Calculated properties

Calculations on Li2ZnI3Br (space group Pmn21) with r²SCAN+rVV10 yield a cell volume V (Z = 2) of 451.8 Å³ and a volume per atom of 32.27 Å³.
Calculations on Ta3VPt4 (space group I4/mmm) with HISS yield a conventional cell volume of 246.5 Å³, a number of formula units Z of 2 and a volume per atom of 15.40 Å³.
Calculations on SrLiSb (space group P-6m2) with r²SCAN+SOC yield a volume of the unit cell of 86.52 Å³, a number of atoms in the cell of 3 and a volume per atom of 28.84 Å³.
With DFT (PBEsol), we obtain for LuScSe2 (space group P4/mmm) a unit cell volume (Z = 1) of 82.43 Å³ and a volume per atom of 20.61 Å³.
Calculations on PdAgSn4 (space group P4/mmm) with rev-vdW-DF2 yield a conventional cell volume of 153.9 Å³ and a number of formula units Z of 1.
Calculations on K3Bi3TeS2Se3 (space group Cm) with optB86b-vdW yield a unit cell volume (24 atoms) of 723.5 Å³.
With r2SCAN meta-GGA, we obtain for CoCu2Sb8 (space group P-1) a volume of the unit cell of 270.1 Å³ and a number of formula units Z of 1.
With SevenNet-0 (machine-learned potential), we obtain for Hf4FeIr3 (space group I4/mmm) a unit cell volume (16 atoms) of 277.0 Å³.
Calculations on Al2InSi3C3N3 (space group P31m) with SCAN+rVV10 yield a unit cell volume of 131.8 Å³ and a number of formula units Z of 1.
With DFT-LDA, we obtain for beta-GeTe a unit cell volume of 200.2 Å³ and a number of atoms in the cell of 8.
With r2SCAN meta-GGA, we obtain for Li2GeS2 (space group P21/m) a cell volume of 199.6 Å³ and a number of formula units Z of 2.
Calculations on AlB2-type LuB2 (space group P6/mmm) with PET-MAD (a learned potential that was trained on r²SCAN), at its own relaxed structure and not DFT's yield a cell volume V (Z = 1) of 33.09 Å³.
Calculations on InBP2 (space group R3m) with DFT (PBEsol) yield a unit-cell volume (hexagonal axes) of 214.4 Å³ and a number of formula units Z of 3.
With DFT (PBEsol), we obtain for Sc5Ag4In (space group P4/mmm) a unit-cell volume (Z = 1) of 198.5 Å³ and a volume per atom of 19.85 Å³.
Calculations on Ba3CaGe2 (space group P21/m) with r²SCAN+rVV10 yield a unit-cell volume of 423.8 Å³ and a number of formula units Z of 2.
With GAM, we obtain for Hf5C4O (space group Immm) a cell volume of 246.1 Å³ and a number of formula units Z of 2.
With r2SCAN meta-GGA, we obtain for MnRh3Pt12 (space group P4/mmm) a unit-cell volume (16 atoms) of 239.2 Å³ and a volume per atom of 14.95 Å³.
With DFT (PBEsol), we obtain for Hf2TiMoO8 (space group Cm) a conventional cell volume (Z = 2) of 320.6 Å³.
Calculations on Cu2As (space group P4/nmm) with r2SCAN meta-GGA yield a unit cell volume (Z = 2) of 83.88 Å³ and a volume per atom of 13.98 Å³.
Calculations on ceria (CeO2) with r2SCAN meta-GGA yield a volume of the conventional unit cell of 160.6 Å³ and a number of formula units Z of 4.
With vdW-DF-cx, we obtain for HfGeS3 (space group Pnma) a unit cell volume of 442.6 Å³ and a number of formula units Z of 4.
Calculations on NiAs-type IrSn with DFT (PBEsol) yield a conventional cell volume of 76.79 Å³, a number of atoms in the cell of 4 and a volume per atom of 19.20 Å³.
Calculations on AuAg3 (space group R-3m) with PET-OMat-S (machine-learned potential) yield a cell volume (hexagonal axes) of 214.1 Å³, a number of formula units Z of 3 and a volume per atom of 17.84 Å³.
With HSE06 hybrid DFT, we obtain for MgZn4O5 (space group Pna21) a cell volume V of 476.4 Å³ and a number of atoms in the cell of 40.
Calculations on BaPbHf2O6 (space group Imm2) with MS-B86bl yield a unit cell volume (20 atoms) of 291.2 Å³.
With HSE06 hybrid DFT, we obtain for calcite-type GaBO3 (space group R-3c) a unit cell volume (hexagonal axes, Z = 6) of 257.4 Å³.
With r2SCAN meta-GGA, we obtain for Pd6CuAs (space group I4/mmm) a cell volume of 231.9 Å³ and a number of formula units Z of 2.
With vdW-DF, we obtain for Mg2SiTe4 (space group I-42m) a unit cell volume of 513.7 Å³ and a number of atoms in the cell of 14.
Calculations on Cd3Hg3S2Se4 (space group P3m1) with PET-OMat-S (machine-learned potential) yield a unit cell volume (Z = 1) of 349.0 Å³.
With optB88-vdW, we obtain for tetragonal scheelite BiVO4 (space group I41/a) a unit cell volume of 318.8 Å³ and a number of formula units Z of 4.
Calculations on Na2USn2S6 (space group C2/m) with r²SCAN+rVV10 yield a volume of the unit cell (Z = 2) of 543.0 Å³.
Calculations on TiReS2Te2 (space group P-6m2) with PBE+D3(BJ) yield a volume of the unit cell of 120.2 Å³, a number of atoms in the cell of 6 and a volume per atom of 20.03 Å³.